Calculated properties

Within HSE06+BSE, Mg<sub>2</sub>SrO<sub>3</sub> (Immm) is found to have a refractive index at 589 nm with excitons of 1.948.

Na<sub>2</sub>SiGeH<sub>6</sub> (Pm) was studied in HSE06+BSE, where its refractive index at 589 nm with excitons equals 2.438.

wurtzite-derived ZnSiN<sub>2</sub> (under +1.5% shear between [001] and [100]) was studied in HSE06+BSE, where its refractive index at 589 nm with excitons equals 2.297. As measured, ZnSiN2 (Pna21) has a refractive index of 2.179 (film, at 676.4 nm, in the basal plane, TE min guided mode, assumed to be n_x).